{"compound": "SrP2", "space_group": "P21/c, monoclinic", "method": "r²SCAN", "50 K vibrational entropy [J/(mol K)]": 11.1, "100 K vibrational entropy [J/(mol K)]": 33.6, "200 K vibrational entropy [J/(mol K)]": 69.9, "298 K vibrational entropy [J/(mol K)]": 95.7, "600 K vibrational entropy [J/(mol K)]": 145.2, "1000 K vibrational entropy [J/(mol K)]": 183.0}
{"compound": "Mo2WO6", "space_group": "P42/mnm, tetragonal", "method": "r2SCAN+U", "50 K vibrational entropy [J/(mol K)]": 8.1, "100 K vibrational entropy [J/(mol K)]": 34.2, "200 K vibrational entropy [J/(mol K)]": 99.9, "298 K vibrational entropy [J/(mol K)]": 160.2, "600 K vibrational entropy [J/(mol K)]": 292.5, "1000 K vibrational entropy [J/(mol K)]": 401.4}
{"compound": "Ag2MnSnS4", "space_group": "I-42m", "method": "r²SCAN", "50 K vibrational entropy [J/(mol K)]": 58.4, "100 K vibrational entropy [J/(mol K)]": 124.8, "200 K vibrational entropy [J/(mol K)]": 226.4, "298 K vibrational entropy [J/(mol K)]": 297.6, "600 K vibrational entropy [J/(mol K)]": 431.2, "1000 K vibrational entropy [J/(mol K)]": 532.0}
{"compound": "La2ScSbO7", "space_group": "Imma", "method": "r²SCAN", "50 K vibrational entropy [J/(mol K)]": 15, "100 K vibrational entropy [J/(mol K)]": 56, "200 K vibrational entropy [J/(mol K)]": 148, "298 K vibrational entropy [J/(mol K)]": 227, "600 K vibrational entropy [J/(mol K)]": 395, "1000 K vibrational entropy [J/(mol K)]": 529}
{"compound": "Cu2SrGeS4", "space_group": "P3221, trigonal", "method": "r²SCAN", "50 K vibrational entropy [J/(mol K)]": 29.6, "100 K vibrational entropy [J/(mol K)]": 89.6, "200 K vibrational entropy [J/(mol K)]": 188.0, "298 K vibrational entropy [J/(mol K)]": 257.6, "600 K vibrational entropy [J/(mol K)]": 390.4, "1000 K vibrational entropy [J/(mol K)]": 491.2}
{"compound": "SrMoSbO6", "space_group": "P-31c", "method": "r2SCAN+U", "50 K vibrational entropy [J/(mol K)]": 17.1, "100 K vibrational entropy [J/(mol K)]": 54.0, "200 K vibrational entropy [J/(mol K)]": 126.0, "298 K vibrational entropy [J/(mol K)]": 187.2, "600 K vibrational entropy [J/(mol K)]": 321.3, "1000 K vibrational entropy [J/(mol K)]": 430.2}
{"compound": "VNaCs2Cl6", "space_group": "Fm-3m, cubic", "method": "r2SCAN+U+rVV10", "50 K vibrational entropy [J/(mol K)]": 62, "100 K vibrational entropy [J/(mol K)]": 158, "200 K vibrational entropy [J/(mol K)]": 298, "298 K vibrational entropy [J/(mol K)]": 390, "600 K vibrational entropy [J/(mol K)]": 560, "1000 K vibrational entropy [J/(mol K)]": 686}
{"compound": "Hf3GeO8", "space_group": "P-43m, cubic", "method": "r²SCAN", "50 K vibrational entropy [J/(mol K)]": 12, "100 K vibrational entropy [J/(mol K)]": 50, "200 K vibrational entropy [J/(mol K)]": 137, "298 K vibrational entropy [J/(mol K)]": 215, "600 K vibrational entropy [J/(mol K)]": 390, "1000 K vibrational entropy [J/(mol K)]": 534}
{"compound": "Cu2Mg", "space_group": "Fd-3m, cubic", "method": "r²SCAN", "50 K vibrational entropy [J/(mol K)]": 6.9, "100 K vibrational entropy [J/(mol K)]": 28.5, "200 K vibrational entropy [J/(mol K)]": 67.5, "298 K vibrational entropy [J/(mol K)]": 94.5, "600 K vibrational entropy [J/(mol K)]": 144.9, "1000 K vibrational entropy [J/(mol K)]": 182.7, "expt.": "standard entropy 97.9 J/(mol K) (cubic, 298 K)"}
{"compound": "Al2MgS4", "space_group": "R-3m, rhombohedral", "method": "r2SCAN+rVV10", "50 K vibrational entropy [J/(mol K)]": 9.1, "100 K vibrational entropy [J/(mol K)]": 38.5, "200 K vibrational entropy [J/(mol K)]": 106.4, "298 K vibrational entropy [J/(mol K)]": 161.0, "600 K vibrational entropy [J/(mol K)]": 273.0, "1000 K vibrational entropy [J/(mol K)]": 359.8}
{"compound": "MgCdSe2", "space_group": "Cm", "method": "r2SCAN+rVV10", "50 K vibrational entropy [J/(mol K)]": 26.0, "100 K vibrational entropy [J/(mol K)]": 60.8, "200 K vibrational entropy [J/(mol K)]": 114.8, "298 K vibrational entropy [J/(mol K)]": 151.2, "600 K vibrational entropy [J/(mol K)]": 218.4, "1000 K vibrational entropy [J/(mol K)]": 268.8}
{"compound": "Ba2MgB2O6", "space_group": "R-3m, rhombohedral", "method": "r²SCAN", "50 K vibrational entropy [J/(mol K)]": 19, "100 K vibrational entropy [J/(mol K)]": 60, "200 K vibrational entropy [J/(mol K)]": 145, "298 K vibrational entropy [J/(mol K)]": 213, "600 K vibrational entropy [J/(mol K)]": 364, "1000 K vibrational entropy [J/(mol K)]": 493}
{"compound": "GaMnGe", "space_group": "P4/nmm, tetragonal", "method": "r²SCAN", "50 K vibrational entropy [J/(mol K)]": 10.2, "100 K vibrational entropy [J/(mol K)]": 36.0, "200 K vibrational entropy [J/(mol K)]": 77.4, "298 K vibrational entropy [J/(mol K)]": 105.0, "600 K vibrational entropy [J/(mol K)]": 155.7, "1000 K vibrational entropy [J/(mol K)]": 193.8}
{"compound": "β′-Mg9Si5", "method": "r²SCAN", "50 K vibrational entropy [J/(mol K)]": 20, "100 K vibrational entropy [J/(mol K)]": 92, "200 K vibrational entropy [J/(mol K)]": 253, "298 K vibrational entropy [J/(mol K)]": 374, "600 K vibrational entropy [J/(mol K)]": 605, "1000 K vibrational entropy [J/(mol K)]": 780}
{"compound": "HfNiCl6", "space_group": "P-31c, trigonal", "method": "r2SCAN+U+rVV10", "50 K vibrational entropy [J/(mol K)]": 34.4, "100 K vibrational entropy [J/(mol K)]": 94.4, "200 K vibrational entropy [J/(mol K)]": 196.8, "298 K vibrational entropy [J/(mol K)]": 268.0, "600 K vibrational entropy [J/(mol K)]": 401.6, "1000 K vibrational entropy [J/(mol K)]": 502.4}
{"compound": "Mg2GeSiN4", "space_group": "Pmn21, orthorhombic", "method": "r²SCAN", "50 K vibrational entropy [J/(mol K)]": 2.4, "100 K vibrational entropy [J/(mol K)]": 14.4, "200 K vibrational entropy [J/(mol K)]": 55.2, "298 K vibrational entropy [J/(mol K)]": 98.4, "600 K vibrational entropy [J/(mol K)]": 206.4, "1000 K vibrational entropy [J/(mol K)]": 300.0}
{"compound": "GaFe", "space_group": "R-3m, rhombohedral", "method": "r²SCAN", "50 K vibrational entropy [J/(mol K)]": 5.2, "100 K vibrational entropy [J/(mol K)]": 19.6, "200 K vibrational entropy [J/(mol K)]": 45.8, "298 K vibrational entropy [J/(mol K)]": 63.8, "600 K vibrational entropy [J/(mol K)]": 97.4, "1000 K vibrational entropy [J/(mol K)]": 122.6}
{"compound": "Rb2V3O8", "space_group": "P4bm", "method": "r2SCAN+U", "50 K vibrational entropy [J/(mol K)]": 48, "100 K vibrational entropy [J/(mol K)]": 118, "200 K vibrational entropy [J/(mol K)]": 237, "298 K vibrational entropy [J/(mol K)]": 326, "600 K vibrational entropy [J/(mol K)]": 517, "1000 K vibrational entropy [J/(mol K)]": 673}
{"compound": "MnF2", "space_group": "Pa-3", "method": "r2SCAN+U", "50 K vibrational entropy [J/(mol K)]": 5.7, "100 K vibrational entropy [J/(mol K)]": 21.0, "200 K vibrational entropy [J/(mol K)]": 52.8, "298 K vibrational entropy [J/(mol K)]": 77.7, "600 K vibrational entropy [J/(mol K)]": 126.6, "1000 K vibrational entropy [J/(mol K)]": 163.8, "expt.": "MnF2 (rutile, P42/mnm): standard entropy 93.09 J/(mol K) (298 K)"}
{"compound": "Re2MnO8", "space_group": "C2/m, monoclinic", "method": "r2SCAN+U+rVV10", "50 K vibrational entropy [J/(mol K)]": 36, "100 K vibrational entropy [J/(mol K)]": 94, "200 K vibrational entropy [J/(mol K)]": 191, "298 K vibrational entropy [J/(mol K)]": 266, "600 K vibrational entropy [J/(mol K)]": 424, "1000 K vibrational entropy [J/(mol K)]": 554}
{"compound": "Ba7Sc(BO3)6", "space_group": "R-3", "method": "r²SCAN", "50 K vibrational entropy [J/(mol K)]": 86, "100 K vibrational entropy [J/(mol K)]": 246, "200 K vibrational entropy [J/(mol K)]": 522, "298 K vibrational entropy [J/(mol K)]": 730, "600 K vibrational entropy [J/(mol K)]": 1178, "1000 K vibrational entropy [J/(mol K)]": 1552}
{"compound": "RuAsP", "space_group": "Pmn21, orthorhombic", "method": "r²SCAN", "50 K vibrational entropy [J/(mol K)]": 2.4, "100 K vibrational entropy [J/(mol K)]": 14.7, "200 K vibrational entropy [J/(mol K)]": 45.0, "298 K vibrational entropy [J/(mol K)]": 69.3, "600 K vibrational entropy [J/(mol K)]": 117.9, "1000 K vibrational entropy [J/(mol K)]": 155.1}
{"compound": "CaSr2S3", "space_group": "P-3m1, trigonal", "method": "r2SCAN+rVV10", "50 K vibrational entropy [J/(mol K)]": 14.4, "100 K vibrational entropy [J/(mol K)]": 57.0, "200 K vibrational entropy [J/(mol K)]": 135.0, "298 K vibrational entropy [J/(mol K)]": 189.0, "600 K vibrational entropy [J/(mol K)]": 290.4, "1000 K vibrational entropy [J/(mol K)]": 366.0}
{"compound": "Ni2Mo3O8", "space_group": "P63mc", "method": "r2SCAN+U", "50 K vibrational entropy [J/(mol K)]": 9, "100 K vibrational entropy [J/(mol K)]": 40, "200 K vibrational entropy [J/(mol K)]": 127, "298 K vibrational entropy [J/(mol K)]": 212, "600 K vibrational entropy [J/(mol K)]": 400, "1000 K vibrational entropy [J/(mol K)]": 558}